Calculated properties

* orthorhombic AgBi in Cmcm, #63: DFT (PBEsol) unit cell volume (Z = 4) 188.9 Å³